DFT results

formula; space group; theory; remark; result
RbLiThO3; Cmcm; r2SCAN meta-GGA; -; "hull distance 44 meV atom⁻¹; atomization energy per atom 5.67 eV/atom; density 5.93 g/cm^3; formation energy with SOC -2.874 eV/atom"
Li4ZnN3H3; Imm2; r2SCAN meta-GGA; -; "hull distance 1 meV atom⁻¹; atomization energy per atom 3.18 eV/atom; density 2.60 g/cm^3"
monoclinic TlSbO2; C2/c; r2SCAN+rVV10; -; "hull distance 10 meV atom⁻¹; atomization energy per atom 3.93 eV/atom; density 7.47 g/cm^3; formation energy with SOC -1.169 eV/atom"
Pb2ThCl8; Cm; r2SCAN+rVV10; -; "hull distance 40 meV atom⁻¹; atomization energy per atom 4.03 eV/atom; density 5.22 g/cm^3; formation energy with SOC -1.874 eV/atom"
VMo2Se2S4; P3m1; r2SCAN+rVV10; -; "hull distance 29 meV atom⁻¹; atomization energy per atom 4.77 eV/atom; density 5.05 g/cm^3"
Hg3BeS4; I-42m; r2SCAN meta-GGA; -; "hull distance 50 meV atom⁻¹; atomization energy per atom 2.56 eV/atom; density 6.84 g/cm^3; formation energy with SOC -0.447 eV/atom"
Na2BaMg(PO4)2; P-3; r2SCAN meta-GGA; -; "hull distance 0.0 meV atom⁻¹; atomization energy per atom 5.34 eV/atom; density 3.90 g/cm^3"
orthorhombic Ra(OH)2·H2O; Pmc21; r2SCAN+rVV10; -; "hull distance 0.0 meV atom⁻¹; atomization energy per atom 4.06 eV/atom; density 5.26 g/cm^3; formation energy with SOC -1.614 eV/atom"
rhombohedral CdIrF6; R-3; r2SCAN meta-GGA; -; "hull distance 0.0 meV atom⁻¹; atomization energy per atom 3.66 eV/atom; density 6.22 g/cm^3; formation energy with SOC -2.006 eV/atom"
RbK2SbCl6; R3; r2SCAN+rVV10; -; "hull distance 46 meV atom⁻¹; atomization energy per atom 3.14 eV/atom; density 2.48 g/cm^3; formation energy with SOC -1.802 eV/atom"
cubic Cs2NaAlH6; Fm-3m; r2SCAN meta-GGA; -; "hull distance 10 meV atom⁻¹; atomization energy per atom 2.33 eV/atom; density 3.37 g/cm^3"
Na2PmHoSe4; P2/m; r2SCAN+rVV10; 4f levels left out; "hull distance 4 meV atom⁻¹; density 5.44 g/cm^3"
trigonal AlSiCN; P3m1; r2SCAN meta-GGA; -; "hull distance 38 meV atom⁻¹; atomization energy per atom 6.09 eV/atom; density 3.24 g/cm^3"
K3Tm3ZrS8; R-3m; r2SCAN+rVV10; 4f levels left out; "hull distance 0.0 meV atom⁻¹; density 4.19 g/cm^3"
CdInVF6; C2; r2SCAN+U; -; "hull distance 68 meV atom⁻¹; density 4.17 g/cm^3"
monoclinic K3Ac2BiSe6; C2/m; r2SCAN+rVV10; -; "hull distance 6 meV atom⁻¹; atomization energy per atom 4.13 eV/atom; density 5.32 g/cm^3; formation energy with SOC -1.673 eV/atom"
orthorhombic YBO3; Ama2; r2SCAN meta-GGA; -; "hull distance 86 meV atom⁻¹; atomization energy per atom 7.06 eV/atom; density 4.15 g/cm^3"
n = 3 Ruddlesden-Popper Ca4Ti3O10; -; r2SCAN meta-GGA; -; "hull distance 7 meV atom⁻¹; atomization energy per atom 6.40 eV/atom; density 3.88 g/cm^3"
triclinic C12H10BrN3O2S; P-1; r2SCAN+rVV10; -; "hull distance 283 meV atom⁻¹; atomization energy per atom 4.96 eV/atom; density 1.79 g/cm^3"
monoclinic ordered AgTe0.5S0.5; P21; r2SCAN meta-GGA; -; "hull distance 69 meV atom⁻¹; atomization energy per atom 2.77 eV/atom; density 6.35 g/cm^3; formation energy with SOC -0.023 eV/atom"
orthorhombic NaWSbO6; Imma; r2SCAN meta-GGA; -; "hull distance 22 meV atom⁻¹; atomization energy per atom 5.18 eV/atom; density 5.23 g/cm^3; formation energy with SOC -1.989 eV/atom"
triclinic C11H15N3O3; P-1; r2SCAN+rVV10; -; "hull distance 161 meV atom⁻¹; atomization energy per atom 4.74 eV/atom; density 1.40 g/cm^3"
triclinic C34H30N4O12; P-1; r2SCAN+rVV10; -; "hull distance 186 meV atom⁻¹; atomization energy per atom 5.17 eV/atom; density 1.53 g/cm^3"
monoclinic KV(SO4)2; C2/m; r2SCAN+U; -; "hull distance 0.0 meV atom⁻¹; density 2.82 g/cm^3"